First-principles data

[GGA-PBEsol] rutile TiO2 (remark: doubtful: two programs disagree under PBEsol): lowest optical phonon at the zone centre (negative if imaginary) = 65.01 cm⁻¹